Computed values

SiH₂ClF (space group No. 36); r2SCAN+rVV10; nearest neighbours (Si–H): 1.47 Å; nearest neighbours (Si–F): 1.60 Å; nearest neighbours (Si–Cl): 2.04 Å
Mn₃O(SeO₃)₃ (space group No. 12); r2SCAN+U; nearest neighbours (Se–O): 1.68 Å; nearest neighbours (Mn–O): 1.86 Å
KSmF4 (space group Pnma); DFT-r2SCAN; nearest neighbours (Sm–F): 2.26 Å; nearest neighbours (K–F): 2.58 Å
KSn2(AsO4)3 (space group R-3c); DFT-r2SCAN; nearest neighbours (As–O): 1.67 Å; nearest neighbours (Sn–O): 2.03 Å; nearest neighbours (K–O): 2.78 Å
Na₂Cu(OH)₄ (space group No. 33); r2SCAN+U; nearest neighbours (O–H): 0.96 Å; nearest neighbours (Cu–O): 1.95 Å; nearest neighbours (Na–O): 2.26 Å
Ba₂SbAs (space group No. 8); r2SCAN+rVV10; nearest neighbours (Sb–As): 2.68 Å; nearest neighbours (Ba–As): 3.27 Å
Al3CrO6 (space group Pc); r2SCAN+U; nearest neighbours (Al–O): 1.84 Å; nearest neighbours (Cr–O): 1.95 Å
AgIn2 (space group Fm-3m); DFT-r2SCAN; nearest neighbours (Ag–In): 2.86 Å
Na₂EuInSb₂ (space group No. 26); r2SCAN+rVV10; nearest neighbours (In–Sb): 2.93 Å; nearest neighbours (Na–Sb): 3.07 Å; nearest neighbours (Eu–Sb): 3.28 Å
SrPo(BO₃)₂ (space group No. 148); DFT-r2SCAN; nearest neighbours (B–O): 1.38 Å; nearest neighbours (Po–O): 2.24 Å; nearest neighbours (Sr–O): 2.53 Å
PdCu₂Au₂ (space group No. 36); DFT-r2SCAN; nearest neighbours (Cu–Au): 2.52 Å; nearest neighbours (Pd–Cu): 2.65 Å
W2O3I4 (space group P2/m); r2SCAN+U+rVV10; nearest neighbours (W–O): 1.83 Å; nearest neighbours (W–I): 2.73 Å
Ba₆PoSe₅ (space group No. 12); r2SCAN+rVV10; nearest neighbours (Ba–Se): 3.23 Å; nearest neighbours (Ba–Po): 3.46 Å
Y₃GeC (space group No. 63); DFT-r2SCAN; nearest neighbours (Y–C): 2.50 Å; nearest neighbours (Y–Ge): 2.99 Å
Ba₃Rh₂Zn₄ (space group No. 12); DFT-r2SCAN; nearest neighbours (Rh–Zn): 2.49 Å; nearest neighbours (Ba–Zn): 3.24 Å
A15 Ta₃Ge (space group No. 223); DFT-r2SCAN; nearest neighbours (Ta–Ta): 2.57 Å; nearest neighbours (Ta–Ge): 2.88 Å